formula & space group & system & functional & remark & result \\
\hline
Ni3CoTe8 & P2/m & - & r2SCAN & - & bulk modulus K 55 GPa \\
LiNbO3-type nickel titanate & - & - & r²SCAN+U & - & mean force-constant self-term for Ni 195 N/m; mean force-constant self-term for Ti 354 N/m; mean force-constant self-term for O 212 N/m \\
CaMg3(CO3)4 & R32, No. 155 & holes & r²SCAN with spin–orbit coupling & The holes are so heavy that they may hop rather than move in bands, which the calculation assumes & Seebeck coefficient at 900 K and a carrier concentration of 1e+18 cm⁻³ 860 uV/K; Seebeck coefficient at 900 K and a carrier concentration of 1e+19 cm⁻³ 664 uV/K; Seebeck coefficient at 900 K and a carrier concentration of 1e+20 cm⁻³ 466 uV/K; Seebeck coefficient at 900 K and a carrier concentration of 1e+21 cm⁻³ 272 uV/K \\
Y2RhSi2 (010) & C2/m, No. 12 & 4.2 Å thick film & r2SCAN & - & theoretical E_gap 0.0 eV \\
SrRh2B2N & I4/mmm, No. 139 & - & HSEsol & - & frequency of the lowest Γ-point optical mode (negative values denote imaginary frequencies) 129.2 1/cm \\
ordered HgSe0.2S0.8 & P3m1, No. 156 & - & r²SCAN+rVV10 & - & K/μ 4.63; longitudinal sound velocity vL 3.16 km/s; S-wave velocity VS 1.29 km/s; average acoustic velocity 1.47 km/s; θ_Debye 147 K; minimum lattice thermal conductivity 0.36 W/mK \\
Au5Cu (010) & Amm2, No. 38 & 4.3 Å thick film & PBEsol & - & work function 5.2 eV \\
FeAmTeO6 & P-31c & - & r²SCAN+U & - & iron 3d occupation number per atom 5.6; band center ε_3d − E_VBM of occupied Fe states -6.86 eV; americium 6d occupation number per atom 1.0; band center ε_6d − E_VBM of occupied Am states -4.67 eV; americium 5f occupation number per atom 6.2; band center ε_5f − E_VBM of occupied Am states -0.67 eV \\